Calculated properties

| Compound | Space group | Case | Method | Remark | Result |
|---|---|---|---|---|---|
| Ba2Pd4ZnGa3 | P-4m2 | - | r2SCAN | - | unscreened plasma energy of free electrons 4.68 eV; least unscreened plasma energy over polarisations 3.54 eV; lowest plasmon 11.27 eV; plasmonic quality −ε1/ε2 at 633 nm 0.72; sunlight absorbed by an opaque piece 34 %; daylight through a 10 nm film 37 % |
| Ac2Se4Sr | I-42d | - | r2SCAN+rVV10 | - | energy above hull 0.0 meV/atom; cohesive energy 5.33 eV/atom; density 7.01 g/cm³; formation energy with spin-orbit coupling -2.407 eV/atom |
| AuCu2Y2 | P4/mbm | - | r2SCAN | - | formation energy -0.4 eV per atom |
| Cd5TeS4 | R3m | electrons | r2SCAN+SOC | The undoped crystal's own electrons and holes change the coefficient by 10 μV/K or more up to 10¹⁸ per cm³ at 300 K, up to 10¹⁹ at 600 K and up to 10¹⁹ at 900 K, and the second set's often at heavier doping and lower temperature too. Those values hang on the gap, and on giving electrons and holes the same relaxation time. r2SCAN can close a real gap. HSE06 gives these bands a gap of 0.31 eV | Seebeck coefficient at 600 K (doping 1e+18 per cm³) -54 μV/K; Seebeck coefficient at 600 K (doping 1e+19 per cm³) -97 μV/K; Seebeck coefficient at 600 K (doping 1e+20 per cm³) -52 μV/K |
| Mg2PtTe | R-3m | - | r2SCAN | - | formation energy -0.5 eV per atom |
| FeIr4SnZn2 | P4/mmm | - | r2SCAN | - | sizes of spin moments (with spin-orbit coupling, Fe) 3.45 μB; sizes of spin moments (with spin-orbit coupling, Ir) 0.27 μB; net spin moment (with spin-orbit coupling) 4.45 μB per formula unit |
| Al8CrRh2 | Immm | - | r2SCAN | - | electrons per atom (filled shells, Cr 3d) 5.5; band centre from the Fermi level (filled shells, Cr 3d) -1.82 eV; electrons per atom (filled shells, Rh 4d) 8.5; band centre from the Fermi level (filled shells, Rh 4d) -3.53 eV; electrons per atom (filled shells, Al 3p) 2.1; band centre from the Fermi level (filled shells, Al 3p) -4.31 eV |
| I2MgO2Sr2 | C2/m | (001) biaxial strain, ε∥ = +2%, ε⊥ = 0 | HSE06 | - | calculated band gap 4.4 eV |